Computed values

- lithium zinc bromide (Li₂ZnBr₄) (P4̄2m): DFT (LDA) volume of the unit cell (7 atoms) 172.6 Å³, volume per atom 24.65 Å³
- La₄FeCuO₈ (Cmmm): DFT (PBEsol) conventional cell volume (Z = 2) 394.6 Å³